DFT results

Formula  Space group  Case  Method  Remark  Result
Sb3Te2S  No. 164  -  r2SCAN+rVV10  -  calculated density 5.97 g cm⁻³; ΔE vs. competing phases 10 meV/atom; cohesive energy 2.90 eV per atom; density of states at the Fermi level 0.00 per eV per atom
Pd-Pt compound PdPt  No. 194  -  r2SCAN  -  calculated band gap Eg 0.00 eV
TaS2 (tantalum sulfide)  -  two-dimensional (2D) nanosheet, -1% equibiaxial in-plane strain  PBE  -  lowest zone-centre optic mode frequency (negative when imaginary) 223.2 cm⁻¹
CaLaCoO4 (calcium lanthanum cobalt oxide)  No. 129  spin polarisation off  r2SCAN  -  ΔEf -2.71 eV per atom
WMoN2  Pmm2  (100) surface, 7.1 Å film  PBEsol  -  DOS near EF (about ±0.2 eV) 0.633 states/eV per atom
Hg4ZrCl6 (mercury zirconium chloride)  No. 162  -  r2SCAN+rVV10, for the best-conducting or the mean polarisation  above a zero of ε1 at 2.65 eV that is too damped to count  ħω_p of the lowest plasmon (most conductive polarisation or polarisation average) 15.95 eV
HfTiSi  F-43m  -  PBEsol  -  lowest zone-centre optic mode frequency (negative when imaginary) 141.9 cm⁻¹
Ag2NiCl4 (silver nickel chloride)  No. 65  -  PBE  -  maximum magnetic moment on an individual atom 1.49 Bohr magnetons; spontaneous magnetization 0.00 T; magnetic energy difference ΔE = E_other − EFM (lowest-energy other order) -2 meV per magnetic atom
Ag3SO4  Fm-3m  -  r2SCAN+D4  -  V/N 13.6 Å³/atom
In2TiOF4  Pnma  -  r2SCAN+rVV10  -  calculated band gap Eg 1.72 eV
ThIr2Ge2 (thorium iridium germanide)  No. 129  -  r2SCAN  -  ΔEf -0.89 eV per atom
CdV2O6 (cadmium vanadium oxide)  No. 12  (010)-oriented surface, 3.6 Å thick film  SCAN  doubtful: it includes the strain energy of another functional's geometry  surface energy per unit area 0.53 J m-2